Computed values

* cubic AlIn7P8 (F-43m): r²SCAN unit-cell volume 1603 Å³, number of formula units Z 4, volume per atom 25.04 Å³
* triclinic C16H14IN3Te2 (P1): r²SCAN+rVV10 (remark: doubtful: the cell isn't fully relaxed) unit-cell volume 442.4 Å³, number of atoms in the cell 36
* TiHf2Si6 (C222): DFT-LDA unit-cell volume (18 atoms) 269.2 Å³, volume per atom 14.96 Å³
* tetragonal BeSO4 (I-4): GGA-PBEsol unit-cell volume 142.3 Å³, number of atoms in the cell 12
* orthorhombic ordered Hf0.5Zr0.5B2 (Immm): BEEF-vdW unit-cell volume (12 atoms) 121.3 Å³
* monoclinic GaEuNaS3 (C2/m): r²SCAN unit-cell volume (Z = 4) 573.1 Å³
* tetragonal Al2RhNiLa (P4/nmm): r²SCAN unit-cell volume (10 atoms) 181.6 Å³, volume per atom 18.16 Å³
* orthorhombic Sn2GeSi5 (Pmm2): GGA-PBEsol unit-cell volume 188.4 Å³, number of formula units Z 1
* monoclinic Tl6SeBr2Cl2 (C2/m): r²SCAN+rVV10 unit-cell volume 706.0 Å³, number of atoms in the cell 22, volume per atom 32.09 Å³
* tetragonal TaAlO4 (P-4m2): DFT-LDA unit-cell volume (Z = 1) 56.92 Å³
* rhombohedral ordered Sc0.8Al0.2N (R-3m): GGA-PBEsol unit-cell volume (hexagonal axes) 318.6 Å³, number of atoms in the cell 30, volume per atom 10.62 Å³
* rhombohedral AlBiO3 (R-3c): GGA-PBE unit-cell volume (hexagonal axes) 335.9 Å³, number of atoms in the cell 30
* orthorhombic TaPb2LaO6 (Pmm2): r²SCAN unit-cell volume 174.3 Å³, number of atoms in the cell 10
* ScTiGa2 (Fm-3m): r²SCAN unit-cell volume 276.3 Å³, number of formula units Z 4
* Hf3C2Sb (P63/mmc): r²SCAN unit-cell volume 187.9 Å³, number of formula units Z 2
* monoclinic Al3As3N8 (Pm): SevenNet-l3i5 (machine-learned potential) unit-cell volume (14 atoms) 168.8 Å³
* monoclinic Sn2Ni3Sb2 (C2/m): SevenNet-0 (machine-learned potential) unit-cell volume (Z = 2) 260.5 Å³
* cubic Fe8N (Fm-3m): r²SCAN unit-cell volume (Z = 4) 409.0 Å³, volume per atom 11.36 Å³
* hexagonal PtMg3 (P63/mmc): r²SCAN unit-cell volume 151.4 Å³, number of atoms in the cell 8
* monoclinic Bi2GeS5 (C2/m): r²SCAN+rVV10 unit-cell volume (Z = 4) 780.8 Å³
* MoTi3C4 (I4/mmm): r²SCAN+SOC unit-cell volume 161.7 Å³, number of atoms in the cell 16
* hexagonal Fe2Zr2GeSi (P-6): r²SCAN unit-cell volume (18 atoms) 283.1 Å³
* monoclinic AlSc6N7 (C2/m): SevenNet-l3i5+D3(BJ) (machine-learned potential) unit-cell volume (Z = 2) 303.7 Å³
* rock-salt ScS (Fm-3m): r²SCAN unit-cell volume (Z = 4) 142.0 Å³
* cubic Ni4MgCa (F-43m): OFR2 unit-cell volume 329.3 Å³, number of formula units Z 4
* ZnNiIn4Al4F30 (P-1): r²SCAN+rVV10 unit-cell volume 467.2 Å³, number of formula units Z 1
* Al4SiC4 (Pnma): r²SCAN unit-cell volume 401.0 Å³, number of atoms in the cell 36, volume per atom 11.14 Å³
* cubic BaO (F-43m): DFT-LDA unit-cell volume 194.7 Å³, number of formula units Z 4
* monoclinic VTi3C2N2 (C2/m): r²SCAN+D3(BJ) unit-cell volume 150.5 Å³, number of formula units Z 2
* monoclinic ZnCdMg2Se4 (Pm): r²SCAN+D3(BJ) unit-cell volume 204.6 Å³, number of formula units Z 1, volume per atom 25.57 Å³
* orthorhombic AgRhMoW (Pmmm): HSE unit-cell volume 60.40 Å³, number of formula units Z 1
* Cu3SnS8 (R-3): r²SCAN+rVV10 unit-cell volume (hexagonal axes, Z = 3) 623.5 Å³